Computed values

tetragonal YScIr₂ in P4/mmm
functional: PBEsol with the coupling to phonons
Sommerfeld coefficient: 2.86 mJ/(mol K²)

cubic InPb₃ in Pm3̄m
functional: PBEsol with the coupling to phonons
Sommerfeld coefficient: 10.72 mJ/(mol K²)

cubic Ba₂PtHg in Fm3̄m
functional: PBEsol with the coupling to phonons
Sommerfeld coefficient: 11.79 mJ/(mol K²)

rhombohedral La₂SeI in R3̄m
functional: PBEsol with the coupling to phonons
Sommerfeld coefficient: 11.08 mJ/(mol K²)

CaAuCd2 in Cmcm
functional: PBEsol with the coupling to phonons
Sommerfeld coefficient: 5.38 mJ/(mol K²)

cubic ScZrZn₂ in Fm3̄m
functional: PBEsol with the coupling to phonons
Sommerfeld coefficient: 14.79 mJ/(mol K²)

YbTl in Pm-3m
functional: PBEsol with the coupling to phonons
Sommerfeld coefficient: 4.21 mJ/(mol K²)

tetragonal NaIr₂Si₂ in I4/mmm
functional: PBEsol with the coupling to phonons
Sommerfeld coefficient: 8.25 mJ/(mol K²)

rhombohedral Li₂CuAl in R3̄m
functional: PBEsol with the coupling to phonons
Sommerfeld coefficient: 4.11 mJ/(mol K²)

hexagonal YRh₆Si₃B in P6̄m2
functional: PBEsol with the coupling to phonons
Sommerfeld coefficient: 12.39 mJ/(mol K²)

RhBe4Ge in F-43m
functional: PBEsol with the coupling to phonons
Sommerfeld coefficient: 3.53 mJ/(mol K²)

tetragonal CsRhAuAs in P4/nmm
functional: PBEsol with the coupling to phonons
Sommerfeld coefficient: 3.04 mJ/(mol K²)

cubic ZrW₃Tc₄ in Im3̄m
functional: PBEsol with the coupling to phonons
Sommerfeld coefficient: 22.12 mJ/(mol K²)

trigonal ThSiI in P3̄m1
functional: PBEsol with the coupling to phonons
Sommerfeld coefficient: 2.63 mJ/(mol K²)

Li5Ge2 in R-3m
functional: PBEsol with the coupling to phonons
Sommerfeld coefficient: 3.01 mJ/(mol K²)

Heusler ScPd₂Al
functional: PBEsol with the coupling to phonons
Sommerfeld coefficient: 6.97 mJ/(mol K²)